Sr2FeH6 (space group Fm-3m, No. 225) by r2SCAN+rVV10 => volume of the conventional unit cell 400.0 Å³, number of formula units Z 4, volume per atom 11.11 Å³
CoSnTe (space group P2_1/c, No. 14) by PBEsol => volume of the conventional unit cell 238.8 Å³, number of formula units Z 4